First-principles data

Within r2SCAN, Y5Pd2Au (I4/mcm, tetragonal) (remark: the magnetic order is undecided) is found to have a maximum local magnetic moment of 0.06 μB, a J_s of 0.04 T, a magnitude of the spin polarization at the Fermi level of 2 % and a min(E_non-FM) − E_FM of 4 meV per magnetic atom.

RhPd3Sn4 (Pm, monoclinic) was studied in r2SCAN, where its average atomic basin volume of rhodium from Bader analysis equals 19.2 Å³, its average atomic basin volume of palladium from Bader analysis equals 19.2 Å³ and its average atomic basin volume of tin from Bader analysis equals 19.1 Å³.

Sr3CuAg (C2/m) was studied in r2SCAN, where its N(E_F) equals 0.68 per eV per atom.

The (101) surface of BaIn6Sn (P4/mmm) was studied in r2SCAN, where its specific surface energy equals 0.51 J/m^2.

YbI2 (P-3m1) was studied in r2SCAN and r2SCAN+rVV10, where its clamped-ion dielectric permittivity ε(∞) equals 4.64, its ionic contribution to the dielectric constant equals 1.91, its real part of the refractive index equals 2.15, its optical birefringence equals 0.314, its sub-bandgap reflectance equals 0.134 and its optical polarizability equals 15.3 Å³ per formula unit.

A N substitutional on Se (N_Se) in Ag2PSe3 (P212121, orthorhombic) (Wyckoff site 4a, x = 0.24, y = 0.2, z = 0.79) was studied in r2SCAN with HSE06 band edges (remark: further charges may be stable), where its no. of unpaired electrons for defect charge 0 equals 1 and its no. of unpaired electrons for defect charge -1 equals 0.00.

Zr4Rh3Pd (Pm, monoclinic) was studied in r2SCAN, where its elastic constant C11 equals 213 GPa, its elastic constant C12 equals 156 GPa, its elastic constant C13 equals 150 GPa, its elastic constant C22 equals 232 GPa, its elastic constant C23 equals 127 GPa and its elastic constant C33 equals 147 GPa.

RbPaIrO6 (Imma, orthorhombic) was studied in r2SCAN, where its formation energy relative to the convex hull equals 68 meV/atom, its cohesive energy E_c equals 5.60 eV/atom, its mass per unit volume equals 6.45 g/cc and its SOC-corrected formation energy equals -2.146 eV/atom.

Within r2SCAN, Ba2RhIn2 (C2/m, monoclinic) is found to have a R at λ = 450 nm of 46 %, a R at λ = 550 nm of 50 %, a R at λ = 633 nm of 55 % and a R at λ = 650 nm of 55 %.

Within r2SCAN, YPd2Sn (Fm-3m, cubic) is found to have a centroid of the Y-projected phonon DOS of 149 cm^-1, a centroid of the Pd-projected phonon DOS of 72 cm^-1 and a centroid of the Sn-projected phonon DOS of 112 cm^-1.

CuCd2GaSe4 (I-42m, tetragonal) was studied in r2SCAN+rVV10, where its elongation of the Wulff shape equals 1.07, its degree of flatness of the equilibrium particle shape equals 1, its largest {hkl} Wulff area fraction equals 54 %, its Wulff-shape surface energy Σγ_hkl A_hkl/ΣA_hkl equals 0.52 J/m^2, its nanoparticle formation energy (size 5 nm) equals -0.518 eV/atom and its sphericity Ψ of the equilibrium particle shape equals 0.93.

Within r2SCAN+rVV10, Rb2WS4 (Pnma, orthorhombic) is found to have a VB1–VB2 splitting of 0.00 eV.

the InP/InAlAs (In fraction 0.8125) interface grown on In0.8125Al0.1875As(001) was studied in HSE06 + spin-orbit coupling, where its conduction-band edge of In0.8125Al0.1875As above that of InP equals -0.217 eV, its valence-band edge of InP above that of In0.8125Al0.1875As equals -0.224 eV, its calculated energy gap of InP equals 1.16 eV and its calculated energy gap of In0.8125Al0.1875As equals 0.717 eV.

BaCaMg2Au4 (R-3m, rhombohedral) was studied in r2SCAN, where its calculated band gap E_g equals 0.00 eV.

Sr3LaMnCrO8 (Amm2, orthorhombic) was studied in r2SCAN+U, where its magnetization M equals 0.00 μB per atom.

Within r2SCAN, Ca2Pt7Si12 (P-3, trigonal) is found to have a Ca-site V_zz of -1.59 ×10²¹ V/m², an EFG asymmetry (Ca) of 0.00, a modulus of the calcium nuclear quadrupole coupling e²Qq/h of 1.57 MHz and a highest Ca NQR frequency of 0.336 MHz.

Within r2SCAN, Ta12O29(PO4) (C2, monoclinic) is found to have a J_s of 0.016 T and a spin polarization at E_F of -49 %.

BaZn3As3 (Pm-3n) was studied in r2SCAN, where its EFG asymmetry (As) equals 0.00, its modulus of the arsenic nuclear quadrupole coupling e²Qq/h equals 79.3 MHz and its highest As NQR frequency equals 39.6 MHz.

Within r2SCAN, MgGa2SnO6 (R3, rhombohedral) is found to have a linear pressure coefficient of E_g of 43.4 meV/GPa, a calculated volume deformation potential of the band gap a_V of -8.32 eV, a calculated change in the smallest direct energy gap per unit volumetric strain of -8.65 eV and an inverse volume compressibility of 192 GPa.

Within r2SCAN, InGaAl2P4 (P-4m2, tetragonal) (remark: without LO-TO splitting) is found to have a highest optical phonon frequency at Γ of 462 cm^-1.

Within HSE06, hole carriers in KHoS2 (R-3m, rhombohedral) is found to have a Seebeck coefficient at 300 K and a carrier concentration of 1e+18 cm⁻³ of 558 uV/K, a Seebeck coefficient at 300 K and a carrier concentration of 1e+19 cm⁻³ of 362 uV/K, a Seebeck coefficient at 300 K and a carrier concentration of 1e+20 cm⁻³ of 178 uV/K and a Seebeck coefficient at 300 K and a carrier concentration of 1e+21 cm⁻³ of 42 uV/K.

Within r2SCAN+rVV10, melt-quenched amorphous Zn0.8In0.2O1.1 (remark: a learned potential made the glass) is found to have a dens. of 5.92 g/cc.

Within r2SCAN+rVV10, Ti3Al(20-21) grown on ZnGa2Se4(100) is found to have a minimum atom–atom distance between film and substrate of 2.45 angstrom and an interface dipole barrier of -1.04 eV.

C10H10CdCl4N2 (C2/c, monoclinic) was studied in r2SCAN+rVV10, where its n-type DOS effective mass equals 11 m0, its conduction-band effective DOS at 300 K equals 9.1e+20 cm^-3, its energy offset of the second conduction band from the first equals 0.00 eV, its hole effective mass m_p* equals 17 m0, its effective hole mass for density of states calculations equals 13 m0 and its 300 K effective density of valence-band states N_V equals 1.1e+21 cm^-3.

Within PBEsol, Y2ScAlO6 (010) (P21/c, monoclinic) (11.1 Å thin film) is found to have an E_vac − E_VBM of 6.12 eV.

Within r2SCAN, CuSc2B4O10 (P21/c, monoclinic) is found to have a linear pressure coefficient of E_g of -9.4 meV/GPa, a calculated volume deformation potential of the band gap a_V of 1.87 eV, a calculated change in the smallest direct energy gap per unit volumetric strain of 1.82 eV, a d ln M/d ln V of 0.07 and an inverse volume compressibility of 200 GPa.

Within B3LYP, hexagonal Laves phase GdRu2 is found to have a magnetization M of 1.99 μB per atom. Experiment gives it a saturation moment per atom of 2.1 μB (MgZn2 type, 0 K).

Within HSE06, Ru2Ir3Ag3 (Pmm2, orthorhombic) is found to have a calculated band gap E_g of 0.00 eV.

Ba2WCuO6 (I4/mmm, tetragonal) (biaxial ε_∥ = +2%, (001) plane) was studied in BEEF-vdW, where its electronic density of states near the Fermi level (within about 0.2 eV) equals 0.172 states/eV per atom, its spin polarization around the Fermi energy equals -79.46 % and its maximum local spin moment equals 0.613 μB.

Within r2SCAN+rVV10, PtAs2(100) grown on monoclinic Ga2O3(100) is found to have a work per unit area to separate the interface into two free surfaces of 0.378 J/m^2, a minimum atom–atom distance between film and substrate of 1.84 angstrom and an interface dipole barrier of 0.0410 eV.

BaRu2O6 (P-31m, trigonal) was studied in r2SCAN, where its specific heat capacity at 300 K equals 0.397 J/(g K).

Li on Zn's site in ZnBeGe2N4 (I-4) (in equilibrium with the phases into which the crystal would decompose) was studied in r2SCAN with HSE06 band edges (remark: further charges may be stable), where its E_form (E_F at midgap) equals 0.87 eV.